{"compound": "monoclinic P2 Rb1 S7 V1", "space_group": "C2", "method": "r2SCAN+rVV10", "mean phonon frequency (Rb) [cm-1]": 58, "mean phonon frequency (V) [cm-1]": 207, "mean phonon frequency (P) [cm-1]": 399, "mean phonon frequency (S) [cm-1]": 246}